GGA-PBEsol predicts that BCd2F2KO3 (space group R32) has a conventional cell volume (hexagonal axes) of 532.0 Å³ and a number of formula units Z of 3.
HISS predicts that As2BaP (space group C2/m) has a unit-cell volume (16 atoms) of 429.0 Å³.
r²SCAN gives AlCZr2 MAX phase a unit cell volume (Z = 2) of 139.1 Å³.
rVV10 gives I6PtSr (space group R-3m) a unit cell volume (hexagonal axes, Z = 3) of 1034 Å³.
r²SCAN predicts that Mg3Ni2Ti (space group Fd-3m) has a unit cell volume of 1546 Å³ and a number of formula units Z of 16.
r²SCAN gives Mg2Zn3SSe4 (space group R3m) a volume of the unit cell (hexagonal axes) of 702.5 Å³, a number of atoms in the cell of 30 and a volume per atom of 23.42 Å³.
HSE predicts that O4SrW (space group I-42m) has a volume of the conventional unit cell of 198.4 Å³, a number of atoms in the cell of 12 and a volume per atom of 16.53 Å³.
r²SCAN predicts that BaGe3Ir (space group Cmmm) has a cell volume V of 456.6 Å³ and a number of formula units Z of 4.
HSE predicts that BiGe2SbTe5 (space group Cm) has a conventional cell volume of 582.3 Å³, a number of atoms in the cell of 18 and a volume per atom of 32.35 Å³.
r²SCAN gives AgCaRhY (space group P4mm) a unit cell volume (4 atoms) of 88.76 Å³.
MACE-MPA-0 (machine-learned potential) gives Ga3AlP2As2 (space group Cm) a cell volume of 354.3 Å³ and a number of formula units Z of 2.
r²SCAN predicts that Na3NdPm2S6 (space group C2/m) has a unit-cell volume (24 atoms) of 580.8 Å³.
SCAN+rVV10 gives Cs2AcLaS3O (space group Pm) a unit cell volume of 249.2 Å³ and a number of atoms in the cell of 8.
r2SCAN+U gives FeInNpO6 (space group P42nm) a cell volume V of 225.4 Å³ and a number of formula units Z of 2.
r²SCAN predicts that CuO6Pt2Sr (space group Cmmm) has a unit cell volume (20 atoms) of 241.4 Å³ and a volume per atom of 12.07 Å³.
HSE gives Al2B2BaO7 (space group Cmcm) a cell volume of 574.7 Å³ and a number of atoms in the cell of 48.
rVV10 predicts that orthorhombic EuF3 has a conventional cell volume (16 atoms) of 209.1 Å³ and a volume per atom of 13.07 Å³.
r²SCAN predicts that CaGePd2 (space group Cmcm) has a unit-cell volume (Z = 4) of 299.0 Å³.
r²SCAN gives Pd8BiP3 (space group Cm) a cell volume V of 386.2 Å³ and a number of formula units Z of 2.
GGA-PBEsol gives Ge2P3SbZn2 (space group C2) a volume of the unit cell of 344.6 Å³ and a number of formula units Z of 2.
rVV10 predicts that GeO6Sn3 (space group R3) has a cell volume (hexagonal axes) of 495.4 Å³, a number of formula units Z of 3 and a volume per atom of 16.51 Å³.
SevenNet-l3i5 (machine-learned potential) gives CRh3Sc (space group Pm-3m) a cell volume V of 69.21 Å³ and a number of atoms in the cell of 5.
HSE gives AlCu2Se4Tl (space group I-42m) a unit cell volume of 378.9 Å³ and a number of atoms in the cell of 16.
vdW-DF-cx gives orthorhombic N5Ta3 a unit cell volume of 408.3 Å³, a number of atoms in the cell of 32 and a volume per atom of 12.76 Å³.
GGA-PBEsol predicts that Ca3In (space group Fm-3m) has a volume of the unit cell of 499.7 Å³ and a number of atoms in the cell of 16.
GGA-PBEsol gives zincblende SZn a unit cell volume of 153.7 Å³, a number of formula units Z of 4 and a volume per atom of 19.21 Å³.
r²SCAN gives η-Cu2OTi4 a volume of the conventional unit cell of 1477 Å³ and a number of formula units Z of 16.
GGA-PBE predicts that Cu2LaSi2 (space group I4/mmm) has a volume of the unit cell (10 atoms) of 172.4 Å³ and a volume per atom of 17.24 Å³.
GGA-PBE gives NbRh (space group Pmma) a cell volume (12 atoms) of 190.6 Å³.
HSE predicts that FeIr6W (space group P4/mmm) has a volume of the conventional unit cell (Z = 1) of 112.5 Å³ and a volume per atom of 14.06 Å³.
PET-OMAD-S+D3(BJ) (machine-learned potential) predicts that CdCl2-type Br2Cd has a conventional cell volume (hexagonal axes, 9 atoms) of 241.4 Å³.
HSE predicts that FMg2N (space group I4_1/amd) has a conventional cell volume (16 atoms) of 175.0 Å³.